amorphous Zr33.8Al1.8O52.8N11.6 by DFT-r2SCAN (remark: a learned potential made the glass) => dielectric constant κ (static) 26.893
CdCu2S2SiTe2(110) surface (Fmm2, no. 42), film thickness 8.6 Å by HSEsol => calculated E_gap 1.09 eV
film of TiAl(110) on hexagonal ZnS(10-10) [4H polytype] by r2SCAN+rVV10 (remark: this method failed a lab check: work of separation) => W_sep 1.40 J/m^2
Ga3La3O12Sc2 (Ia-3d, no. 230) by DFT-PBEsol => weighted surface energy of the Wulff shape 1.33 J/m^2, flatness of the Wulff construction 1, elongation of the equilibrium morphology 1, nanoparticle formation energy (size 5 nm) -2.882 eV/atom
AlAsHf4 (I422, no. 97) by DFT-r2SCAN => Im ε_inter at ħω = 3 eV 15, Im ε_inter at ħω = 5 eV 8.9
BaS3Te (Pnma, no. 62), interstitial Ba (Ba_i) by r2SCAN+rVV10 with HSE06 band edges (remark: further charges may be stable) => zero-phonon line for electron capture in charge state +1 1.42 eV, Franck–Condon shift for electron capture at charge +1 0.67 eV, ⟨ħω⟩ (e⁻ capture, initial q = +1) 18 meV, lower limit on the Huang–Rhys factor for electron capture by a center of charge +1 36.9, classical barrier height Eb for radiationless electron capture at defect charge +1 0.21 eV, PL peak position for radiative electron capture by the +1 charge state 0.75 eV
As4Ca3Ge2 (P21/c, no. 14), N atom occupying an As lattice site (N_As), crystallographic site 4e at (0.03, 0.69, 0.22), synthesis conditions most favoring the defect by r2SCAN with HSE06 band edges => defect formation energy of the 0 charge state for EF at the valence band edge 1.57 eV, defect formation energy of the -1 charge state for EF at the valence band edge 3.04 eV, defect formation energy of the -2 charge state for EF at the valence band edge 3.97 eV
Sc3Co4Zn (R-3m) by HLE17 => DOS within ~0.2 eV of EF 0.443 states/eV per atom
BeN2Pb (I-42d, no. 122) by DFT-r2SCAN => bulk modulus B0 145 GPa
C (P6/mmm), sheet, 2 layers by r2SCAN+rVV10 => cleaving energy 0.32 J/m^2
AgGe3Te4Y8 (R-3m, no. 166) by r2SCAN+rVV10 => D(EF) with spin-orbit interaction 0.44 per eV per atom
Pd2Si2U (I4/mmm, no. 139) by DFT-r2SCAN => D(EF) with spin-orbit interaction 0.75 per eV per atom